{"compound": "Zn₂In₃", "space_group": "P3̄m1", "method": "r2SCAN+SOC", "conventional cell volume [Å³]": 114.4, "number of formula units Z": 1, "volume per atom [Å³]": 22.88}
{"compound": "Ba₂LaRuO₆", "space_group": "R3̄", "method": "PBEsol", "conventional cell volume (hexagonal axes, 30 atoms) [Å³]": 459.3, "volume per atom [Å³]": 15.31}
{"compound": "Y₂Sc₄In₂PN", "space_group": "I4/mmm", "method": "r2SCAN+D3(BJ)-ATM", "conventional cell volume (20 atoms) [Å³]": 435.5}
{"compound": "β-germanium(II) telluride", "method": "PBE", "conventional cell volume (8 atoms) [Å³]": 217.1, "volume per atom [Å³]": 27.14}